Calculations on Y6AsP3S2 (C2/m) with r2SCAN yield an absorptive part of the interband relative permittivity at 0.5 eV of 3.3, an absorptive part of the interband relative permittivity at 0.75 eV of 0.95, an absorptive part of the interband relative permittivity at 1 eV of 0.54, an absorptive part of the interband relative permittivity at 1.25 eV of 0.57, an absorptive part of the interband relative permittivity at 1.5 eV of 0.72 and an absorptive part of the interband relative permittivity at 2 eV of 3.0.

Calculations on TiN (R3m) with r2SCAN yield an absorptive part of the interband relative permittivity at 0.5 eV of 11, an absorptive part of the interband relative permittivity at 0.75 eV of 31, an absorptive part of the interband relative permittivity at 1 eV of 57, an absorptive part of the interband relative permittivity at 1.25 eV of 41, an absorptive part of the interband relative permittivity at 1.5 eV of 38 and an absorptive part of the interband relative permittivity at 2 eV of 17.

Calculations on Fe2TaHf (Fm-3m) with r2SCAN yield an absorptive part of the interband relative permittivity at 3 eV of 20 and an absorptive part of the interband relative permittivity at 5 eV of 11.

With r2SCAN, we obtain for Pt4Y3Si2 (C2/m) an absorptive part of the interband relative permittivity at 3 eV of 11 and an absorptive part of the interband relative permittivity at 5 eV of 7.4.

With r2SCAN, we obtain for Nb4InS8 (F-43m) an absorptive part of the interband relative permittivity at 0.5 eV of 3.7, an absorptive part of the interband relative permittivity at 0.75 eV of 0.95, an absorptive part of the interband relative permittivity at 1 eV of 12, an absorptive part of the interband relative permittivity at 1.25 eV of 2.1, an absorptive part of the interband relative permittivity at 1.5 eV of 5.3 and an absorptive part of the interband relative permittivity at 2 eV of 4.5.

With r2SCAN, we obtain for ZrNiRu2B (P4/mmm) an absorptive part of the interband relative permittivity at 0.5 eV of 13, an absorptive part of the interband relative permittivity at 0.75 eV of 14, an absorptive part of the interband relative permittivity at 1 eV of 18, an absorptive part of the interband relative permittivity at 1.25 eV of 27, an absorptive part of the interband relative permittivity at 1.5 eV of 26 and an absorptive part of the interband relative permittivity at 2 eV of 23.

Calculations on InTb2Ge2 (P4/mbm) with r2SCAN yield an absorptive part of the interband relative permittivity at 3 eV of 20 and an absorptive part of the interband relative permittivity at 5 eV of 8.0.

With r2SCAN, we obtain for VMn2Fe (F-43m) an absorptive part of the interband relative permittivity at 0.5 eV of 42, an absorptive part of the interband relative permittivity at 0.75 eV of 21, an absorptive part of the interband relative permittivity at 1 eV of 11, an absorptive part of the interband relative permittivity at 1.25 eV of 11, an absorptive part of the interband relative permittivity at 1.5 eV of 15 and an absorptive part of the interband relative permittivity at 2 eV of 20.

With r2SCAN, we obtain for PdSrAs (P6_3/mmc) an absorptive part of the interband relative permittivity at 0.5 eV of 1.0, an absorptive part of the interband relative permittivity at 0.75 eV of 5.7, an absorptive part of the interband relative permittivity at 1 eV of 23, an absorptive part of the interband relative permittivity at 1.25 eV of 4.5, an absorptive part of the interband relative permittivity at 1.5 eV of 2.0 and an absorptive part of the interband relative permittivity at 2 eV of 11.

Calculations on Cu2Rh (P-3m1) with r2SCAN yield an absorptive part of the interband relative permittivity at 0.5 eV of 59, an absorptive part of the interband relative permittivity at 0.75 eV of 55, an absorptive part of the interband relative permittivity at 1 eV of 52, an absorptive part of the interband relative permittivity at 1.25 eV of 40, an absorptive part of the interband relative permittivity at 1.5 eV of 29 and an absorptive part of the interband relative permittivity at 2 eV of 19.

Calculations on Sn2Ga9In (P4/mmm) with r2SCAN yield an absorptive part of the interband relative permittivity at 0.5 eV of 208, an absorptive part of the interband relative permittivity at 0.75 eV of 144, an absorptive part of the interband relative permittivity at 1 eV of 90, an absorptive part of the interband relative permittivity at 1.25 eV of 60, an absorptive part of the interband relative permittivity at 1.5 eV of 45 and an absorptive part of the interband relative permittivity at 2 eV of 20.

Calculations on RhMgBa (P4/nmm) with r2SCAN yield an absorptive part of the interband relative permittivity at 3 eV of 11 and an absorptive part of the interband relative permittivity at 5 eV of 2.4.

With r2SCAN, we obtain for In3RhMgCa (Pmma) an absorptive part of the interband relative permittivity at 3 eV of 15 and an absorptive part of the interband relative permittivity at 5 eV of 5.9.

With r2SCAN+rVV10, we obtain for IrKCl6 (F-43m) an absorptive part of the interband relative permittivity at 3 eV of 0.35 and an absorptive part of the interband relative permittivity at 5 eV of 1.5.

Calculations on La3Cu2In3 (P-62m) with r2SCAN yield an absorptive part of the interband relative permittivity at 3 eV of 9.1 and an absorptive part of the interband relative permittivity at 5 eV of 5.2.

Calculations on BaRu2In9 (P6/mmm) with r2SCAN yield an absorptive part of the interband relative permittivity at 3 eV of 17 and an absorptive part of the interband relative permittivity at 5 eV of 6.8.

With r2SCAN, we obtain for Sc6HfZr5 (C2/m) an absorptive part of the interband relative permittivity at 3 eV of 13 and an absorptive part of the interband relative permittivity at 5 eV of 5.3.

With r2SCAN, we obtain for Y6Si2SeS3 (C2/m) an absorptive part of the interband relative permittivity at 3 eV of 7.1 and an absorptive part of the interband relative permittivity at 5 eV of 6.1.

Calculations on Mn2TaTi (P4/mmm) with r2SCAN yield an absorptive part of the interband relative permittivity at 0.5 eV of 28, an absorptive part of the interband relative permittivity at 0.75 eV of 24, an absorptive part of the interband relative permittivity at 1 eV of 10, an absorptive part of the interband relative permittivity at 1.25 eV of 12, an absorptive part of the interband relative permittivity at 1.5 eV of 17 and an absorptive part of the interband relative permittivity at 2 eV of 26.

With r2SCAN, we obtain for PtMg2Y (Cmcm) an absorptive part of the interband relative permittivity at 3 eV of 7.4 and an absorptive part of the interband relative permittivity at 5 eV of 4.7.

With r2SCAN, we obtain for Sn2Pt3Ge2 (C2/m) an absorptive part of the interband relative permittivity at 0.5 eV of 52, an absorptive part of the interband relative permittivity at 0.75 eV of 35, an absorptive part of the interband relative permittivity at 1 eV of 31, an absorptive part of the interband relative permittivity at 1.25 eV of 28, an absorptive part of the interband relative permittivity at 1.5 eV of 27 and an absorptive part of the interband relative permittivity at 2 eV of 18.

With r2SCAN+rVV10, we obtain for InY3Te (P2_1/m) an absorptive part of the interband relative permittivity at 0.5 eV of 52, an absorptive part of the interband relative permittivity at 0.75 eV of 31, an absorptive part of the interband relative permittivity at 1 eV of 22, an absorptive part of the interband relative permittivity at 1.25 eV of 20, an absorptive part of the interband relative permittivity at 1.5 eV of 18 and an absorptive part of the interband relative permittivity at 2 eV of 12.

With r2SCAN, we obtain for SnCuMg2 (P2_1/m) an absorptive part of the interband relative permittivity at 0.5 eV of 67, an absorptive part of the interband relative permittivity at 0.75 eV of 45, an absorptive part of the interband relative permittivity at 1 eV of 31, an absorptive part of the interband relative permittivity at 1.25 eV of 27, an absorptive part of the interband relative permittivity at 1.5 eV of 24 and an absorptive part of the interband relative permittivity at 2 eV of 26.

Calculations on Ir2Zr3 (P-3m1) with r2SCAN yield an absorptive part of the interband relative permittivity at 3 eV of 11 and an absorptive part of the interband relative permittivity at 5 eV of 16.

Calculations on Ga7PtSr2 (P-4m2) with r2SCAN yield an absorptive part of the interband relative permittivity at 0.5 eV of 72, an absorptive part of the interband relative permittivity at 0.75 eV of 42, an absorptive part of the interband relative permittivity at 1 eV of 23, an absorptive part of the interband relative permittivity at 1.25 eV of 18, an absorptive part of the interband relative permittivity at 1.5 eV of 14 and an absorptive part of the interband relative permittivity at 2 eV of 28.

Calculations on HfNiIr2 (P4/mmm) with r2SCAN yield an absorptive part of the interband relative permittivity at 3 eV of 27 and an absorptive part of the interband relative permittivity at 5 eV of 12.

Calculations on SnBiSr2O6 (P2_1/c) with r2SCAN yield an absorptive part of the interband relative permittivity at 0.5 eV of 0.01, an absorptive part of the interband relative permittivity at 0.75 eV of 0.01, an absorptive part of the interband relative permittivity at 1 eV of 0.01, an absorptive part of the interband relative permittivity at 1.25 eV of 0.00, an absorptive part of the interband relative permittivity at 1.5 eV of 0.00 and an absorptive part of the interband relative permittivity at 2 eV of 0.40.

Calculations on Mo2Hf2C3 (C2/m) with r2SCAN yield an absorptive part of the interband relative permittivity at 0.5 eV of 46, an absorptive part of the interband relative permittivity at 0.75 eV of 26, an absorptive part of the interband relative permittivity at 1 eV of 20, an absorptive part of the interband relative permittivity at 1.25 eV of 18, an absorptive part of the interband relative permittivity at 1.5 eV of 16 and an absorptive part of the interband relative permittivity at 2 eV of 18.

With r2SCAN, we obtain for ZnCuPtNb (F-43m) an absorptive part of the interband relative permittivity at 3 eV of 12 and an absorptive part of the interband relative permittivity at 5 eV of 10.

Calculations on Y3SnS2 (P-3m1) with r2SCAN yield an absorptive part of the interband relative permittivity at 0.5 eV of 54, an absorptive part of the interband relative permittivity at 0.75 eV of 35, an absorptive part of the interband relative permittivity at 1 eV of 30, an absorptive part of the interband relative permittivity at 1.25 eV of 17, an absorptive part of the interband relative permittivity at 1.5 eV of 12 and an absorptive part of the interband relative permittivity at 2 eV of 7.0.

Calculations on La3Te2S (P-3m1) with r2SCAN+rVV10 yield an absorptive part of the interband relative permittivity at 3 eV of 3.1 and an absorptive part of the interband relative permittivity at 5 eV of 8.2.

Calculations on ZnPtLaCa (Amm2) with r2SCAN yield an absorptive part of the interband relative permittivity at 0.5 eV of 91, an absorptive part of the interband relative permittivity at 0.75 eV of 66, an absorptive part of the interband relative permittivity at 1 eV of 46, an absorptive part of the interband relative permittivity at 1.25 eV of 27, an absorptive part of the interband relative permittivity at 1.5 eV of 22 and an absorptive part of the interband relative permittivity at 2 eV of 9.9.